compound, method, volume of the unit cell [Å³], number of atoms in the cell
dehydroxylated pyrophyllite (Al₂Si₄O₁₁), HSE06+D3(BJ), 216.6, 17